Within r2SCAN, Mn₄BeB₄ (space group Immm) is found to have a total magnetic moment of 9.11 μB/formula unit.

Within N12, Ti2Co3Mg2 (space group R3m) (remark: another spin order may be lower) is found to have a total spin moment per formula unit of 2.18 μB.

W₄Ge (space group P4/nmm) was studied in r2SCAN, where its total magnetic moment equals 0.00 μB/formula unit.

LaSbTe3 (space group R3m) was studied in r2SCAN+rVV10, where its total magnetic moment per formula unit equals 0.00 μB.

Fe₃Co (space group Cmme) was studied in r2SCAN, where its total magnetization per formula unit equals 9.90 Bohr magnetons.

ThVB₄ (space group Pbam) was studied in r2SCAN, where its magnetic moment equals 0.00 μB/formula unit.

Within r2SCAN, Co₂Cu₃ (space group R3̄m) (remark: other calculations of this phase find no net moment) is found to have a magnetic moment of 3.58 μB/formula unit.

BiIr2O7 (space group P2/c) was studied in r2SCAN+rVV10 (remark: the magnetic order is undecided), where its magnetic moment equals 0.41 μB/formula unit.

Na₃AgO₂ (space group Ibam) was studied in HSE06, where its total spin moment equals 0.00 μB/formula unit.

Within LAK, W₂V₂STe₇ (space group P3m1) (remark: another spin order may be lower) is found to have a magnetic moment per formula unit of 1.95 μB.

WCr₃B₄ (space group Imm2) was studied in r2SCAN, where its net magnetic moment equals 0.00 μB per formula unit.

Cs2KCdCl5 (space group Pmm2) was studied in r2SCAN+rVV10, where its total magnetic moment equals 0.00 μB per formula unit.

Within r2SCAN, Ca₃Pb₂Si₃O₁₁ (space group P3) is found to have a magnetic moment per formula unit of 0.00 μB.

Within rev-vdW-DF2, BaPbO₂ (space group Pmn2₁) is found to have a net magnetic moment of 0.00 μB per formula unit.

Within r2SCAN+U, WMoO₄ (space group P2₁/c) is found to have a total spin moment of 4.00 μB/formula unit.

Within r2SCAN, CsBeSb (space group P6₃/mmc) is found to have a magnetic moment of 0.00 μB/formula unit.

Within r2SCAN, tau-boride Ti₃Ni₂₀B₆ is found to have a total magnetic moment of 0.00 μB per formula unit.

Magnéli phase V₅O₉ was studied in PBE0, where its total moment μ_tot equals 7.0 μB per formula unit.

CuBr2 (space group P-3m1) was studied in rev-vdW-DF2 (remark: another spin order may be lower), where its magnetic moment per formula unit equals 0.99 μB.

Bi₈SnGe₇Se₂₀ (space group P3m1) was studied in r2SCAN+rVV10, where its total spin moment per formula unit equals 0.00 μB.

Pd₁₀In₇ (space group Cm) was studied in r2SCAN, where its total magnetic moment equals 0.00 μB per formula unit.

Tl2PtS2 (space group Cmce) was studied in r2SCAN+rVV10, where its total magnetization per formula unit equals 0.00 Bohr magnetons.

ZnBe₂S₃ (space group Fdd2) was studied in r2SCAN+rVV10, where its magnetic moment per formula unit equals 0.00 μB.

ZrCu₄Cd (space group F4̄3m) was studied in r2SCAN, where its magnetic moment equals 0.00 μB/formula unit.

CsCu₂I₃ (space group Cmcm) was studied in r2SCANh, where its magnetic moment equals 0.00 μB per formula unit.

Within PBE, WMoSi₄ (space group P6₂22) is found to have a total magnetization per formula unit of 0.00 Bohr magnetons.

La₁₂NbSb₃O₂₈ (space group C2/m) was studied in r2SCANh, where its net moment equals 0.00 μB/formula unit.

CsK₂PuBr₆ (space group P2₁/c) was studied in r2SCAN+U, where its total spin moment equals 5.0 μB per formula unit.

Within r2SCAN, Zr12TiAl3 (space group P4/mmm) is found to have a total spin moment of 0.00 μB per formula unit.

Within r2SCAN, CrMnPt₆ (space group P4/mmm) (remark: other calculations of this phase find no net moment) is found to have a magnetic moment per formula unit of 7.61 μB.

Hg₂Ni₃O₈ (space group C2/m) was studied in r2SCAN+U, where its magnetic moment equals 0.00 μB per formula unit.

Within HSE06, Fe₆MnCo₂ (space group R3̄) (remark: another spin order may be lower) is found to have a total magnetic moment per formula unit of 25.4 μB.